{"formula": "YScCu2Ga2", "sg": "P-3m1", "xc": "DFT (r2SCAN)", "closest Cu–Ga contact distance [angstrom]": 2.46, "closest Sc–Cu contact distance [angstrom]": 2.83, "closest Y–Ga contact distance [angstrom]": 3.13}
{"formula": "TlAgMg2F6", "sg": "Fm-3m", "xc": "DFT (r2SCAN)", "closest Mg–F contact distance [angstrom]": 2.00, "closest Ag–F contact distance [angstrom]": 2.83, "closest Tl–F contact distance [angstrom]": 2.83}
{"formula": "GaTaF6", "sg": "Fm-3m", "xc": "DFT (r2SCAN)", "closest Ta–F contact distance [angstrom]": 1.91, "closest Ga–F contact distance [angstrom]": 2.62}
{"formula": "Nb5Se8", "sg": "C2/m", "xc": "r²SCAN+rVV10", "closest Nb–Se contact distance [angstrom]": 2.58}
{"formula": "Na3NiO3", "sg": "P-1", "xc": "r²SCAN+U", "closest Ni–O contact distance [angstrom]": 1.81, "closest Na–O contact distance [angstrom]": 2.24}
{"formula": "YPt2Al", "sg": "P6_3/mmc", "xc": "DFT (r2SCAN)", "closest Pt–Al contact distance [angstrom]": 2.60, "closest Y–Pt contact distance [angstrom]": 2.94}
{"formula": "Tl2MnGeSe4", "sg": "I-42m", "xc": "r²SCAN+rVV10", "closest Ge–Se contact distance [angstrom]": 2.38, "closest Mn–Se contact distance [angstrom]": 2.57, "shortest Tl–Tl bond length [angstrom]": 3.27}
{"formula": "Cs2Ba2USe6", "sg": "C2/m", "xc": "r²SCAN+rVV10", "closest U–Se contact distance [angstrom]": 2.70, "closest Ba–Se contact distance [angstrom]": 3.23, "closest Cs–Se contact distance [angstrom]": 3.59}